HfPtAl in P-62m / r2SCAN / plasma energy ħω_p along a 2.7 eV / plasma frequency ω_p along c 4.8 eV
TlSbSeS in P-1 / r²SCAN+rVV10 / energy above the ground-state hull 15 meV/atom / E_coh 3.12 eV atom⁻¹ / theoretical density 6.43 g/cm3 / E_form (SOC) -0.349 eV atom⁻¹
ZrAuAl₂ (1 0 0) surface in Cmcm, slab thickness = 10.2 Å / r²SCAN+SOC / density of electronic states g(E) within roughly 0.2 eV on either side of the Fermi level 0.558 states/eV per atom
palladium(II) iodate in Pbca, point defect Pdᵢ / r²SCAN+rVV10 with HSE06 band edges / PL FWHM (300 K, hole capture, initial charge 0) 0.47 eV
C5H6N2O2S in P-1 / r²SCAN+rVV10 / C45 2.8 GPa / C46 -1.8 GPa / C56 -1.2 GPa
BaZnGa₂In in I-4m2 / PET-MAD-S 1.6 (machine-learned potential) / atomic volume 23.7 Å³ per atom
BaHgCdBr₆ in P312 / r²SCAN+rVV10 / m*_DOS (electrons) 0.50 m₀ / N_c at 300 K 8.8e+18 per cm³ / splitting between the lowest and second-lowest conduction bands 1.31 eV / effective mass of a hole (m*_h) 3.5 m₀ / valence-band density-of-states effective mass 5.8 m₀ / N_V (300 K) 3.5e+20 per cm³
ordered Ge₀.₂₅Si₀.₇₅ in P-4m2 / HSE06 / calculated min. direct gap 1.20 eV / theoretical density 3.14 g/cm3 / formation energy with respect to competing phases 10 meV/atom
cesium hexachloroplutonate(IV) in P-3m1 / r²SCAN+U / energy above the ground-state hull 0.0 meV/atom / theoretical density 4.03 g/cm3
YCu5S4 in Immm / r2SCAN / energy above the ground-state hull 95 meV/atom / E_coh 4.22 eV atom⁻¹ / theoretical density 5.41 g/cm3
LiMgPd₄Sn₂ in R-3m / r2SCAN / E_f -0.65 eV atom⁻¹
ZnP₂S₆ in C2/c, point defect F_S, crystallographic site 8f, atomic coordinates (0.11, 0.09, 0.59) / r²SCAN with HSE06 band edges / (1+/1−) defect level above the top of the valence band 1.80 eV / (1+/1−) defect level below the bottom of the conduction band 1.25 eV
C9H7I2Mo in P-1 / HSE06 / calculated bandgap energy 2.03 eV
La6CuGa5 in Cmmm / r2SCAN / E_f -0.52 eV atom⁻¹
tetragonal SrHfO3 in I4/mcm, Cr on Hf's site / r²SCAN, against HSE06's band edges / depth of the donor charge transition level from the CBM 4.26 eV / acceptor ionisation energy (E_A − E_V) 2.15 eV / min(E_T − E_V, E_C − E_T) for the deepest defect level 2.15 eV
zirconium orthogermanate in I4₁/amd / r²SCAN+D3(BJ) / low-frequency dielectric constant 14.4
magnesium chloride hydroxide in P6₃mc / HSE06+D3 / E_f -1.99 eV atom⁻¹ [measured: Mg(OH)Cl (phase not stated): formation enthalpy = -191.3 kcal/mol (298 K)]
Tl₂TaBr₄Cl₂ in C2/m / r²SCAN+rVV10 / E_f -1.17 eV atom⁻¹
Sr₂Zn(BO₃)₂ in C2/m / r2SCAN / position of the strongest infrared absorption band 1265 cm⁻¹ / intensity of the strongest IR band 2499 km/mol / combined IR intensity of all vibrational modes 7745 km/mol / ω_LO,max 1387 cm⁻¹
Zr₂V₄Zn₃N₃ in C2/c / r2SCAN / B_0 179 GPa
Li5Pd4Pt in R-3m / r2SCAN / B_0 95 GPa
BaHfWN₄ in P2₁/m / HSE06 / calculated bandgap energy 3.04 eV
amorphous Sb35Ge26Se39 / r²SCAN+rVV10 (remark: a learned potential made the glass; this method failed its lab check; its conductivities tend to be low) / κ_AF at 600 K 0.162 W/(m K)
Pnma GdAlO₃ (001) deposited on Fm-3m LiCl (100) / r²SCAN+rVV10 with HSE06 band edges (remark: 4f levels left out) / valence band offset E_v(GdAlO₃) − E_v(LiCl) 0.49 eV / conduction band offset E_c(GdAlO₃) − E_c(LiCl) -0.56 eV